At the hybrid DFT (HSE06) level, La4Pt2CuAg5 (space group Fmm2) (remark: doubtful: the cell and its end members may not have kept one structure) shows an energy of mixing from La2PtCu3 and La2PtAg3 in the Pmm2 structure of 15.38 meV/atom.